DFT (r2SCAN) predicts that Sc₈PtSn₂ in C2/m has an E_hull of 108 meV/atom, a cohesive energy per atom of 4.59 eV atom⁻¹, a density of states at the Fermi energy of 0.66 per eV per atom, an unenhanced Sommerfeld coefficient γ of 17.3 mJ/(mol K²), a ρ of 5.18 g/cm^3 and an energy of formation including the spin-orbit interaction of -0.549 eV atom⁻¹.
DFT (r2SCAN) predicts that Zr3C2 in R-3m has an E_hull of 33 meV/atom, a cohesive energy per atom of 7.31 eV atom⁻¹, a density of states at the Fermi energy of 0.42 per eV per atom, an unenhanced Sommerfeld coefficient γ of 5.00 mJ/(mol K²) and a ρ of 6.29 g/cm^3.
DFT (r2SCAN) gives NbW₄Si₁₀ in I4/mmm an E_hull of 20 meV/atom, a cohesive energy per atom of 6.00 eV atom⁻¹, a density of states at the Fermi energy of 0.15 per eV per atom, an unenhanced Sommerfeld coefficient γ of 5.4 mJ/(mol K²), a ρ of 9.01 g/cm^3 and an energy of formation including the spin-orbit interaction of -0.318 eV atom⁻¹.
DFT (r2SCAN) gives Ba3MgZn in Cmcm an E_hull of 52 meV/atom, a cohesive energy per atom of 1.92 eV atom⁻¹, a density of states at the Fermi energy of 1.01 per eV per atom, an unenhanced Sommerfeld coefficient γ of 11.85 mJ/(mol K²) and a ρ of 3.83 g/cm^3.
DFT (r2SCAN) predicts that Zr₄GaP in P4/mcc has an E_hull of 26 meV/atom, a cohesive energy per atom of 5.70 eV atom⁻¹, a density of states at the Fermi energy of 0.54 per eV per atom, an unenhanced Sommerfeld coefficient γ of 7.62 mJ/(mol K²) and a ρ of 6.66 g/cm^3.
DFT (r2SCAN) gives ScMoFe in Imma an E_hull of 81 meV/atom, a cohesive energy per atom of 4.78 eV atom⁻¹, a density of states at the Fermi energy of 0.87 per eV per atom, an unenhanced Sommerfeld coefficient γ of 6.15 mJ/(mol K²) and a ρ of 6.62 g/cm^3.
DFT (r2SCAN) gives MnP-type PdSi in Pnma an E_hull of 2 meV/atom, a cohesive energy per atom of 4.89 eV atom⁻¹, a density of states at the Fermi energy of 0.25 per eV per atom, an unenhanced Sommerfeld coefficient γ of 1.18 mJ/(mol K²) and a ρ of 7.56 g/cm^3. In experiments on it, the density is 7.76 g/cm³ (MnP type).
DFT (r2SCAN) predicts that RaTc₂P₂ in I4/mmm has an E_hull of 24 meV/atom, a cohesive energy per atom of 4.96 eV atom⁻¹, a density of states at the Fermi energy of 0.62 per eV per atom, an unenhanced Sommerfeld coefficient γ of 7.30 mJ/(mol K²), a ρ of 7.59 g/cm^3 and an energy of formation including the spin-orbit interaction of -0.810 eV atom⁻¹.